{"compound": "calcium nitride fluoride", "space_group": "R3m", "method": "r2SCAN", "m_e* [m₀]": 0.45}
{"compound": "AgHgSbSe2(011)", "space_group": "P21/m", "method": "r2SCAN+rVV10", "remark": "perhaps lowered by a distortion", "surface energy γ [J/m2]": 0.3}